{"formula": "ErYO₂Br₂", "sg": "#99", "xc": "r²SCAN+rVV10", "remark": "4f levels left out", "E_hull [meV per atom]": 1, "volumetric mass density [g/cc]": 6.24}